First-principles data

a film of tetragonal InGaAs2 (100) [zincblende (110)] on tetragonal PbTiO3 (100) was studied in r2SCAN+rVV10 with HSE06 band edges, where its valence offset (film less substrate) equals 1.58 eV and its conduction offset (film less substrate) equals -0.717 eV.
Pd6CuSb in P4/mmm was studied in r2SCAN meta-GGA, where its quadrupole coupling size (Sb) equals 28.9 MHz and its highest NQR line (Sb) equals 8.67 MHz.
Y2S3 in C2/c was studied in r2SCAN+rVV10, where its electron density of states mass equals 1.5 m_e, its effective density of conduction states at 300 K equals 4.7e+19 per cm³, its distance to the next conduction band equals 0.32 eV, its hole mass equals 1.4 m_e, its hole density of states mass equals 2.1 m_e and its effective density of valence states at 300 K equals 7.6e+19 per cm³.
tetragonal ordered Sn0.5Ge1.5C3 in I-4m2, No. 119 was studied in GFN1-xTB (tight binding), where its volume equals 11.2 Å³/atom.